Simulation summary

* C₁₁H₁₅BF₂ [P1̄]: r2SCAN+rVV10 B/G ratio 2.29, P-wave velocity VP 3.82 km/s, speed of sound (transverse waves) 2.01 km/s, average acoustic velocity 2.24 km/s, ΘD 332 K, κph,min 1.1 W m⁻¹ K⁻¹
* Sr₂Pt₃AgAl₄ [P4̄m2]: DFT-r2SCAN (remark: metallic, and in good metals electrons carry most of the heat) B/G ratio 3.87, P-wave velocity VP 4.02 km/s, speed of sound (transverse waves) 1.76 km/s, average acoustic velocity 1.99 km/s, ΘD 218 K, κph,min 0.57 W m⁻¹ K⁻¹
* PbSnTe₂ [P4/mmm]: r2SCAN+rVV10 B/G ratio 1.55, P-wave velocity VP 3.41 km/s, speed of sound (transverse waves) 2.01 km/s, average acoustic velocity 2.22 km/s, ΘD 206 K, κph,min 0.40 W m⁻¹ K⁻¹; vs experiment: Pb0.50Sn0.50Te (alloy, NaCl type, Fm-3m): Debye temperature 181.7 K (6.8e+19 carriers per cm³, from elastic constants)
* C₁₀H₁₈O₄Pb [P1̄]: r2SCAN+rVV10 B/G ratio 2.08, P-wave velocity VP 3.11 km/s, speed of sound (transverse waves) 1.68 km/s, average acoustic velocity 1.88 km/s, ΘD 271 K, κph,min 0.85 W m⁻¹ K⁻¹
* ZnInF₃ [Pm3̄m]: DFT-r2SCAN B/G ratio 2.79, P-wave velocity VP 4.74 km/s, speed of sound (transverse waves) 2.33 km/s, average acoustic velocity 2.62 km/s, ΘD 324 K, κph,min 0.90 W m⁻¹ K⁻¹
* AgAl₅Se₈ [C2]: DFT-r2SCAN B/G ratio 1.85, P-wave velocity VP 4.14 km/s, speed of sound (transverse waves) 2.32 km/s, average acoustic velocity 2.58 km/s, ΘD 263 K, κph,min 0.57 W m⁻¹ K⁻¹
* Sr₄PdO₆ [R3̄c]: DFT-r2SCAN B/G ratio 1.85, P-wave velocity VP 5.61 km/s, speed of sound (transverse waves) 3.15 km/s, average acoustic velocity 3.50 km/s, ΘD 425 K, κph,min 1.1 W m⁻¹ K⁻¹
* RhSn₂ [Cmce]: DFT-r2SCAN (remark: metallic, and in good metals electrons carry most of the heat) B/G ratio 2.19, P-wave velocity VP 4.50 km/s, speed of sound (transverse waves) 2.40 km/s, average acoustic velocity 2.68 km/s, ΘD 291 K, κph,min 0.69 W m⁻¹ K⁻¹